First-principles data

Cu2BeGeS4 (I-42m) / r²SCAN+rVV10 / unit cell volume (Z = 2) 271.5 Å³
CaKAs (P63/mmc) / optB86b-vdW / conventional cell volume 158.7 Å³ / number of atoms in the cell 6
half-Heusler PbPtZr / MS1 / unit cell volume 266.4 Å³ / number of atoms in the cell 12
Ga6Ir2CeLa (Amm2) / OFR2 / unit-cell volume (20 atoms) 379.2 Å³
SnSiTe2F2 (Pmn21) / rev-vdW-DF2 / volume of the unit cell (12 atoms) 321.1 Å³
spinel WNa2O4 / PET-MAD (a learned potential that was trained on r²SCAN), at its own relaxed structure and not DFT's / unit-cell volume (Z = 8) 745.9 Å³
SnGeTe2 (P4/mmm) / WC / volume of the unit cell 116.7 Å³ / number of atoms in the cell 4
InAgKCl6 (C2) / DFT (r2SCAN) / unit cell volume (18 atoms) 527.0 Å³
AlCuCa (Pnma) / r²SCAN+D3(BJ)-ATM / unit cell volume 232.5 Å³ / number of atoms in the cell 12 / volume per atom 19.37 Å³
Ga3P2As (I-4m2) / r²SCAN+rVV10 / unit cell volume (12 atoms) 250.3 Å³
Fe5B2P (I4/mcm) / DFT (r2SCAN) / unit cell volume 309.8 Å³ / number of formula units Z 4
PtIBrCl (C2) / PET-OMat-S+D3(BJ) (machine-learned potential) / unit cell volume 893.5 Å³ / number of formula units Z 8
CsTaP2O8 (C2/m) / DFT (r2SCAN) / unit cell volume 405.8 Å³ / number of atoms in the cell 24
InNi5 (Cmmm) / PET-OMat-S (machine-learned potential) / unit-cell volume (Z = 2) 146.5 Å³
AlHg2CuS4 (I-4) / hybrid DFT (HSE06) / unit cell volume (16 atoms) 351.4 Å³ / volume per atom 21.96 Å³
MoTiSe2Te2 (C2/m) / r²SCAN+D3(BJ) / conventional cell volume (24 atoms) 569.7 Å³